Crystal & Space group & Case & Theory & Remark & Result \\
\hline
PtNiSi & #216 & using the PtPdSi cell parameters & LAK & doubtful & electronic density of states near the Fermi level (within about 0.2 eV) 0.370 states/eV per atom; average Fermi velocity 7.239 10⁵ m/s; largest atomic spin magnetic moment 0.466 μ_B \\
Rb$_2$TcBr$_2$I$_4$ & #12 & (0 0 1) face, t$_{film}$ = 12.6 Å & r2SCAN+SOC & - & electronic density of states near the Fermi level (within about 0.2 eV) 1.188 states/eV per atom \\